Y₁₂Co₆Ga in Im3̄
functional: r2SCAN meta-GGA
total magnetic moment per formula unit: 1.08 μB

MgMoN₂ in P6̄m2
functional: r²SCANh
total magnetic moment per formula unit: 0.00 μB

AgCuI2 in I-42d
functional: HSE06+D3
total magnetic moment per formula unit: 0.00 μB

KPt(CN)3 in C2
functional: r2SCAN meta-GGA
total magnetic moment per formula unit: 0.00 μB

Ca2ScTaO6 in P21/c
functional: r²SCANh
total magnetic moment per formula unit: 0.00 μB

Ni3P in P42/n
functional: r²SCAN+rVV10
total magnetic moment per formula unit: 0.00 μB

Li3PrSb2 in P-3m1
functional: DFT-LDA
remark: other calculations of this phase find no net moment
total magnetic moment per formula unit: 2.20 μB

MnPt2AsF3 in P-1
functional: r²SCAN+rVV10
total magnetic moment per formula unit: 0.00 μB

ferrous metasilicate in Pbca
functional: r²SCAN0
remark: in its own antiferromagnetic order
total magnetic moment per formula unit: 0.00 μB

Ir₉Zn₅GaSi₃ in P4mm
functional: r2SCAN meta-GGA
total magnetic moment per formula unit: 0.00 μB

CoVI6 in C2/m
functional: r²SCAN+U+rVV10
total magnetic moment per formula unit: 4.09 μB

RbTlBr4 in I41/a
functional: r²SCAN+rVV10
total magnetic moment per formula unit: 0.00 μB

KAlSb₄ in Pnma
functional: r²SCAN+rVV10
total magnetic moment per formula unit: 0.00 μB

CrNi₃Pt₁₂ in P4/mmm
functional: r2SCAN meta-GGA
total magnetic moment per formula unit: 0.00 μB

vanadium dioxide in P4/nmm
functional: HSE06 hybrid DFT
total magnetic moment per formula unit: 0.00 μB

K₂VCrF₈ in P2/c
functional: PBE+U
remark: another spin order may be lower
total magnetic moment per formula unit: 5.00 μB

CsRbZrI₆ in F4̄3m
functional: r²SCAN+rVV10
total magnetic moment per formula unit: 0.00 μB

NbCo₄Ag in F4̄3m
functional: HSE06 hybrid DFT
total magnetic moment per formula unit: 6.05 μB

Ba₄Sr₂Al₉ in R3̄m
functional: r2SCAN meta-GGA
total magnetic moment per formula unit: 0.00 μB

NaMg₁₅Zn₁₅GaTe₃₂ in P1
functional: HSEsol
total magnetic moment per formula unit: 0.00 μB

YMn₂GeSi in I4mm
functional: GGA-PBEsol
remark: other calculations of this phase find no net moment
total magnetic moment per formula unit: 3.55 μB

SrMn₃Cu₂Bi₄ in P3̄m1
functional: r2SCAN meta-GGA
total magnetic moment per formula unit: 13.04 μB

Ca₄Ta₂O₉ in P3
functional: r2SCAN meta-GGA
total magnetic moment per formula unit: 0.00 μB

CaY₂O₄ in I4̄2d
functional: r2SCAN meta-GGA
total magnetic moment per formula unit: 0.00 μB